DFT results

compound, symmetry, theory, result
Mn2SbTe, I-42d, r2SCAN meta-GGA, unit cell volume 496.2 Å³; number of formula units Z 4
senarmontite (Sb₂O₃), -, rev-vdW-DF2, volume of the unit cell (Z = 16) 1368 Å³; volume per atom 17.10 Å³
NaGaTaN3, P63mc, r2SCAN meta-GGA, cell volume V (Z = 2) 142.2 Å³
Ba₄As₂I, R3̄m, r2SCAN+rVV10, unit cell volume (hexagonal axes) 970.6 Å³; number of formula units Z 3
Zr2TiVN4, P3m1, vdW-DF3-opt2, unit cell volume 83.92 Å³; number of formula units Z 1
AlGaS2Se, Cm, DFT-LDA, unit cell volume (10 atoms) 216.2 Å³
NiTi₃Si₄, Pm, DFT (PBEsol), unit cell volume 110.0 Å³; number of atoms in the cell 8
SnNaP, R3m, DFT (PBEsol), volume of the unit cell (hexagonal axes) 229.3 Å³; number of atoms in the cell 9